Calculated properties

compound & symmetry & theory & spin splitting of the valence band [meV] & valence-band spin-splitting constant [eV Å] & conduction band spin-splitting energy [meV] & k-linear conduction-band spin-splitting coefficient [eV Å] \\
\hline
α-tin(II) fluoride & C2/c & r2SCAN+SOC & 0.00 & 0.00 & 0.00 & 0.00 \\